MoMnGe (space group I4/mmm, #139) by DFT (r2SCAN) => average net Bader charge per Mo atom 0.41 e, average net Bader charge per Mn atom 0.34 e, average net Bader charge per Ge atom -0.74 e
Ba₄Zn₄Al (space group P4₂/n, #86) by DFT (r2SCAN) => average net Bader charge per Ba atom 1.02 e, average net Bader charge per Zn atom -1.05 e, average net Bader charge per Al atom 0.14 e
K₂TlTeS (space group P2₁/m, #11) by r2SCAN+rVV10 => average net Bader charge per K atom 0.81 e, average net Bader charge per Tl atom 0.36 e, average net Bader charge per Te atom -0.75 e, average net Bader charge per S atom -1.22 e
Li₄MnSbO₆ (space group C2, #5) by r2SCAN+U => average net Bader charge per Li atom 0.90 e, average net Bader charge per Mn atom 1.81 e, average net Bader charge per Sb atom 3.00 e, average net Bader charge per O atom -1.40 e
YTa₆C₃S₆ (space group C2/m, #12) by DFT (r2SCAN) => average net Bader charge per Y atom 2.02 e, average net Bader charge per Ta atom 1.84 e, average net Bader charge per C atom -2.04 e, average net Bader charge per S atom -1.16 e
Sr₆CuAu (space group P-31c, #163) by DFT (r2SCAN) => average net Bader charge per Sr atom 0.87 e, average net Bader charge per Cu atom -2.55 e, average net Bader charge per Au atom -2.66 e
Sc₂Ru (space group I4/mmm, #139) by DFT (r2SCAN) => average net Bader charge per Sc atom 1.31 e, average net Bader charge per Ru atom -2.61 e
Mn4CoZnN2 (space group P-6m2) by DFT (r2SCAN) => average net Bader charge per Mn atom 0.92 e, average net Bader charge per Co atom -0.37 e, average net Bader charge per Zn atom -0.27 e, average net Bader charge per N atom -1.51 e
La₃(SeO₃)₄F (space group P6₃mc, #186) by DFT (r2SCAN) => average net Bader charge per La atom 2.31 e, average net Bader charge per Se atom 2.07 e, average net Bader charge per O atom -1.20 e, average net Bader charge per F atom -0.81 e
Sc5Mg2Ir2Au (space group P4/mbm) by DFT (r2SCAN) => average net Bader charge per Sc atom 1.42 e, average net Bader charge per Mg atom 0.73 e, average net Bader charge per Ir atom -3.19 e, average net Bader charge per Au atom -2.17 e
Mg₂RuIrP₂ (space group Ibam, #72) by DFT (r2SCAN) => average net Bader charge per Mg atom 1.62 e, average net Bader charge per Ru atom -0.43 e, average net Bader charge per Ir atom -0.89 e, average net Bader charge per P atom -0.96 e
Ni₂ScTaO₆ (space group R3, #146) by r2SCAN+U => average net Bader charge per Ni atom 1.32 e, average net Bader charge per Sc atom 2.13 e, average net Bader charge per Ta atom 3.02 e, average net Bader charge per O atom -1.30 e